DFT results

* tetragonal Ti3Ru2Ir [P4/mmm]: DFT (r2SCAN) shear modulus 91.7 GPa, Young's modulus 243 GPa, Poisson ratio 0.33, density 10.2 g/cm³, hydrostatic bulk modulus 234 GPa, universal anisotropy index 0.34
* hexagonal Y3Ir2PtSn3 [P-62m]: DFT (r2SCAN) shear modulus 38.8 GPa, Young's modulus 106 GPa, Poisson ratio 0.36, density 10.4 g/cm³, hydrostatic bulk modulus 123 GPa, universal anisotropy index 5.7
* trigonal CaIn6Sn2 [P-3m1]: DFT (r2SCAN) shear modulus 8.1 GPa, Young's modulus 22.8 GPa, Poisson ratio 0.41, density 6.67 g/cm³, hydrostatic bulk modulus 42.8 GPa, universal anisotropy index 3.3
* tetragonal MgIrAl5 [P4/mmm]: DFT (r2SCAN) shear modulus 42.2 GPa, Young's modulus 111 GPa, Poisson ratio 0.32, density 4.92 g/cm³, hydrostatic bulk modulus 99.9 GPa, universal anisotropy index 2.3
* tetragonal Ba2ZrMoO6 [I4/mmm]: r²SCAN+U shear modulus 88.6 GPa, Young's modulus 226 GPa, Poisson ratio 0.28, density 6.50 g/cm³, hydrostatic bulk modulus 168 GPa, universal anisotropy index 0.49
* monoclinic ZrAgAu6 [C2/m]: DFT (r2SCAN) shear modulus 32.7 GPa, Young's modulus 91.3 GPa, Poisson ratio 0.40, density 16 g/cm³, hydrostatic bulk modulus 145 GPa, universal anisotropy index 1.3
* tetragonal Sc5Ru4Sn [P4/mmm]: DFT (r2SCAN) shear modulus 54.9 GPa, Young's modulus 144 GPa, Poisson ratio 0.31, density 7.10 g/cm³, hydrostatic bulk modulus 126 GPa, universal anisotropy index 0.27
* NbTeO5 [P1]: DFT (r2SCAN) shear modulus 68.6 GPa, Young's modulus 171 GPa, Poisson ratio 0.24, density 5.70 g/cm³, hydrostatic bulk modulus 101 GPa, universal anisotropy index 1.8